DFT results

Crystal, Symmetry, Method, Result
F6Ge2Mn, C2/c, r²SCAN+U+rVV10, mean net atomic charge of Mn from Bader analysis 1.67 e; mean net atomic charge of Ge from Bader analysis 1.49 e; mean net atomic charge of F from Bader analysis -0.77 e
Ge7La3, Cmmm, r2SCAN meta-GGA, mean net atomic charge of La from Bader analysis 1.42 e; mean net atomic charge of Ge from Bader analysis -0.61 e
orthorhombic platinum silicide, Pnma, r2SCAN meta-GGA, mean net atomic charge of Pt from Bader analysis -1.15 e; mean net atomic charge of Si from Bader analysis 1.15 e
O7P2V, P21, r²SCAN+U, mean net atomic charge of V from Bader analysis 2.36 e; mean net atomic charge of P from Bader analysis 3.90 e; mean net atomic charge of O from Bader analysis -1.45 e
Ga4LaPd2Ru, R-3m, r2SCAN meta-GGA, mean net atomic charge of La from Bader analysis 1.48 e; mean net atomic charge of Ru from Bader analysis -0.61 e; mean net atomic charge of Pd from Bader analysis -0.81 e; mean net atomic charge of Ga from Bader analysis 0.19 e
CaPd6Sb4, P-6m2, r2SCAN meta-GGA, mean net atomic charge of Ca from Bader analysis 1.41 e; mean net atomic charge of Pd from Bader analysis -0.37 e; mean net atomic charge of Sb from Bader analysis 0.19 e
BiLa7N2Sb2, I4/mmm, r²SCAN+rVV10, mean net atomic charge of La from Bader analysis 1.30 e; mean net atomic charge of Bi from Bader analysis -1.77 e; mean net atomic charge of Sb from Bader analysis -1.84 e; mean net atomic charge of N from Bader analysis -1.81 e
CoLa2Y3, P-1, r2SCAN meta-GGA, mean net atomic charge of La from Bader analysis 0.25 e; mean net atomic charge of Y from Bader analysis 0.68 e; mean net atomic charge of Co from Bader analysis -2.55 e
Cs3O8Ta2Y, P-3m1, r2SCAN meta-GGA, mean net atomic charge of Cs from Bader analysis 0.86 e; mean net atomic charge of Y from Bader analysis 2.32 e; mean net atomic charge of Ta from Bader analysis 2.75 e; mean net atomic charge of O from Bader analysis -1.30 e
BaPd9Sr2, R-3m, r2SCAN meta-GGA, mean net atomic charge of Ba from Bader analysis 1.28 e; mean net atomic charge of Sr from Bader analysis 1.34 e; mean net atomic charge of Pd from Bader analysis -0.44 e
Ba4O9Ta2, C2/c, r2SCAN meta-GGA, mean net atomic charge of Ba from Bader analysis 1.58 e; mean net atomic charge of Ta from Bader analysis 2.93 e; mean net atomic charge of O from Bader analysis -1.35 e
Zr4Ta2In3N3, C2/c, r2SCAN meta-GGA, mean net atomic charge of Zr from Bader analysis 1.49 e; mean net atomic charge of Ta from Bader analysis 0.98 e; mean net atomic charge of In from Bader analysis -0.73 e; mean net atomic charge of N from Bader analysis -1.92 e
Ni3Pd3Sc2, Pmmm, r2SCAN meta-GGA, mean net atomic charge of Sc from Bader analysis 1.59 e; mean net atomic charge of Ni from Bader analysis -0.32 e; mean net atomic charge of Pd from Bader analysis -0.74 e
GaScTi, P4/nmm, r2SCAN meta-GGA, mean net atomic charge of Sc from Bader analysis 1.50 e; mean net atomic charge of Ti from Bader analysis 0.60 e; mean net atomic charge of Ga from Bader analysis -2.10 e
C22H20N2O3, P1, r²SCAN+rVV10, mean net atomic charge of C from Bader analysis 0.03 e; mean net atomic charge of H from Bader analysis 0.06 e; mean net atomic charge of O from Bader analysis -0.57 e; mean net atomic charge of N from Bader analysis -0.12 e
Cu2(OH)3Cl, C2/m, r²SCAN+U, mean net atomic charge of Cu from Bader analysis 1.26 e; mean net atomic charge of O from Bader analysis -1.20 e; mean net atomic charge of H from Bader analysis 0.60 e; mean net atomic charge of Cl from Bader analysis -0.72 e